Calculated properties

Q: What does r2SCAN+SOC give for electrons in Y2O2(CN2) (P-3m1)?
A: The thermopower S with 1e+18 carriers/cm³ at 300 K is -470 uV/K, the thermopower S with 1e+19 carriers/cm³ at 300 K is -276 uV/K, the thermopower S with 1e+20 carriers/cm³ at 300 K is -112 uV/K and the thermopower S with 1e+21 carriers/cm³ at 300 K is -55 uV/K.

Q: What does r2SCAN+SOC give for electron transport in Ba2ZnSbP (P2_1/m, #11) (remark: The undoped crystal's own electrons and holes change the coefficient by 10 μV/K or more up to 10¹⁸ per cm³ at 600 K and up to 10¹⁹ at 900 K, and the second set's often at heavier doping and lower temperature too. Those values, of which some even have their sign reversed, hang on the gap, and on giving electrons and holes the same relaxation time. r2SCAN usually makes a gap too narrow. HSE06 gives these bands a gap of 0.92 eV)?
A: The thermopower S with 1e+18 carriers/cm³ at 300 K is -575 uV/K, the thermopower S with 1e+19 carriers/cm³ at 300 K is -377 uV/K, the thermopower S with 1e+20 carriers/cm³ at 300 K is -190 uV/K and the thermopower S with 1e+21 carriers/cm³ at 300 K is -52 uV/K.